With SOGGA, we obtain for C22H10Cl4N2 [P-1] (at 2 GPa) (remark: doubtful) a hole mass (harmonic mean over directions) of 1.683 m_e.

Calculations on Li2Rb3CsSb2 [Pm, no. 6] with PBEsol yield a hole mass (harmonic mean over directions) of 2.008 m_e, a highest zone-centre vibration of the computed cell of 435.7 cm⁻¹, a median energy of the optical transitions of 2.682 eV and an energy of mixing from Cs2LiSb and Rb2LiSb in the Cmcm structure of 2.6 meV/atom.

Calculations on Al2S3 [Cmc21, no. 36] with LDA yield a hole mass (harmonic mean over directions) of 0.865 m_e.

Calculations on Ga5P3As2 [Imm2, no. 44] with optB88-vdW yield a hole mass (harmonic mean over directions) of 0.135 m_e.

Calculations on K2MgI4 [I4/mmm] with BLYP yield a hole mass (harmonic mean over directions) of 1.438 m_e.

Calculations on ZrHf2S5Se [P3m1, no. 156] with rev-vdW-DF2 yield a hole mass (harmonic mean over directions) of 0.303 m_e and a median energy of the optical transitions of 3.310 eV.

With PBEsol, we obtain for TlC4O2F2 [P-1, no. 2] (+1.5% uniaxial deformation along [010]) (remark: doubtful) a hole mass (harmonic mean over directions) of 2.932 m_e.

With LAK, we obtain for Cs2LiAlH6 [Fm-3m] a hole mass (harmonic mean over directions) of 0.942 m_e and a median energy of the optical transitions of 7.589 eV.

With WC, we obtain for Ta2Li2SeTe3 [P3m1, no. 156] a hole mass (harmonic mean over directions) of 0.815 m_e.

Calculations on C10H18Br2N4S2Sn [P-1, no. 2] (-1.2% uniaxial deformation along [010]) with rVV10 (remark: doubtful: the cell's symmetry or starting geometry may have kept it from a lower structure) yield a hole mass (harmonic mean over directions) of 4.197 m_e and an energy relative to the unstrained cell of 0.140 meV/atom.

With r2SCAN, we obtain for In2LaNaI6 [R3, no. 146] a hole mass (harmonic mean over directions) of 1.355 m_e.

Calculations on InTlFrCl3 [Cmmm, no. 65] with PBEsol yield a hole mass (harmonic mean over directions) of 0.597 m_e and a highest zone-centre vibration of the computed cell of 150.5 cm⁻¹.

With SCAN+rVV10, we obtain for fluorite CaF2 (biaxial ε∥ = -1.5%, (110) plane) a hole mass (harmonic mean over directions) of 1.898 m_e, an energy relative to the unstrained cell of 3.225 meV/atom and a mean in-plane stress, positive in tension of -2.494 GPa.

With LAK, we obtain for LiIn2SbTe2 [I-4m2] a hole mass (harmonic mean over directions) of 0.244 m_e.

With PBEsol, we obtain for V4Co5P5 [I-4] a hole mass (harmonic mean over directions) of 2.268 m_e.

Calculations on ScBiO4 [P2/c] with r2SCAN (remark: doubtful) yield a hole mass (harmonic mean over directions) of 2.276 m_e.

With r2SCAN, we obtain for Zn4PbS3Se2 [C2/m, no. 12] a hole mass (harmonic mean over directions) of 0.341 m_e.

Calculations on C6H5FN2 [P-1, no. 2] with rVV10 (remark: doubtful) yield a hole mass (harmonic mean over directions) of 4.394 m_e.

Calculations on Na2FeSnS4 [Fmm2] (on the lattice of Ag2FeSnS4) with PBEsol (remark: doubtful: the gap is so narrow that the bands may be inverted) yield a hole mass (harmonic mean over directions) of 0.933 m_e.

With PBEsol, we obtain for Cs4OI2 [I4/mmm, no. 139] (remark: doubtful) a hole mass (harmonic mean over directions) of 0.994 m_e.

With PBEsol, we obtain for K2CaPbO4 [P2/m] a hole mass (harmonic mean over directions) of 1.625 m_e, a shear modulus (Hill average) of 43.61 GPa, a Young's modulus (Hill average) of 109.7 GPa, a Poisson's ratio (Hill average) of 0.257 and a longitudinal speed of sound in a polycrystal of 5.069 km/s.

Calculations on CsBeP [P4/nmm] with PBEsol yield a hole mass (harmonic mean over directions) of 0.249 m_e, a shear modulus (Hill average) of 11.17 GPa, a Young's modulus (Hill average) of 25.03 GPa, an elastic constant C11 of 75.49 GPa and an elastic constant C12 of 0.93 GPa.

With PBEsol, we obtain for ZnHgCd2Te4 [Pm, no. 6] (remark: doubtful: the gap is so narrow that the bands may be inverted) a hole mass (harmonic mean over directions) of 0.064 m_e.